1. cobalt aluminide (110) deposited on Ti-terminated 312 MAX-structured titanium aluminum carbide 312 (0001): r2SCAN+rVV10 work of separation W_sep 4.64 J/m2, work of adhesion (capped at twice the metal surface energy) 4.64 J/m2, equilibrium interface separation deq 2.33 Å
2. orthorhombic Na3AgO2(110) on a tetragonal lanthanum oxychloride (001) substrate: r2SCAN+rVV10 work of separation W_sep 0.41 J/m2, closest atomic contact across the interface 2.34 Å, interface dipole Δ -1.73 eV
3. cubic platinum(111) on a tetragonal tellurium dioxide (101) substrate: r2SCAN+rVV10 (remark: this method failed a lab check: work of separation) work of separation W_sep 0.97 J/m2
4. hexagonal boron nitride (0001) on an orthorhombic aluminum tetraoxycarbide (110) substrate: r2SCAN+rVV10 work of separation W_sep 0.40 J/m2, closest atomic contact across the interface 1.53 Å, interface dipole Δ 0.32 eV
5. cubic gold(111) on a trigonal CaCd2P2(0001) substrate: r2SCAN+rVV10 (remark: this method failed a lab check: work of separation) work of separation W_sep 1.34 J/m2
6. cubic neodymium monotelluride (100) on a cubic titanium nitride (100) substrate: r2SCAN+rVV10 work of separation W_sep 0.805 J/m2, closest atomic contact across the interface 2.52 Å, interfacial contact potential 0.270 eV
7. tetragonal dimolybdenum boride (101) on a rhombohedral PdCoO2(01-15) substrate: r2SCAN+rVV10 work of separation W_sep 4.30 J/m2, closest atomic contact across the interface 2.02 Å, interfacial contact potential -0.22 eV
8. Fm-3m NaBr(100) on R-3m KNdTe2(10-14): r2SCAN+rVV10 work of separation W_sep 0.269 J/m2, closest atomic contact across the interface 3.24 Å, interface dipole Δ -0.482 eV
9. hexagonal Pt2Si3(0001) on a hexagonal palladium silicide (0001) substrate: r2SCAN+rVV10 work of separation W_sep 3.27 J/m2, closest atomic contact across the interface 2.25 Å, interfacial contact potential 0.308 eV
10. cubic YRh2(110) on a cubic potassium(110) substrate: r2SCAN+rVV10 work of separation W_sep 1.18 J/m2, closest atomic contact across the interface 3.31 Å, interfacial contact potential 1.80 eV
11. cubic sodium chloride (100) on an orthorhombic barium disilicate (100) substrate: r2SCAN+rVV10 work of separation W_sep 0.318 J/m2, closest atomic contact across the interface 2.37 Å, interface dipole Δ 1.52 eV
12. tungsten(110) (Pm-3n) on a trigonal barium magnesium niobate (11-20) substrate: r2SCAN+rVV10 (remark: this method failed a lab check: work of separation) work of separation W_sep 1.82 J/m2
13. iridium(001) deposited on scheelite-structured calcium tungstate (112): r2SCAN+rVV10 (remark: this method failed a lab check: a work of adhesion's change between two substrates) work of separation W_sep 1.03 J/m2, work of adhesion (capped at twice the metal surface energy) 1.03 J/m2, Young–Dupré contact angle 135 degrees
14. P-4m2 AlInP2(100) [zincblende (110)] on Pnma SrZrO3(010), fit 4: r2SCAN+rVV10 work of separation W_sep 1.36 J/m2, closest atomic contact across the interface 1.81 Å, interface dipole Δ 2.51 eV
15. P42/mnm MgF2(100) on Pm-3m CsHgF3(100): r2SCAN+rVV10 work of separation W_sep 0.689 J/m2, closest atomic contact across the interface 2.03 Å, interface dipole Δ 1.98 eV
16. P63/mmc PdTe(10-11) on Fm-3m Cu(111), fit 2: r2SCAN+rVV10 work of separation W_sep 1.85 J/m2, closest atomic contact across the interface 2.48 Å, interfacial contact potential -0.162 eV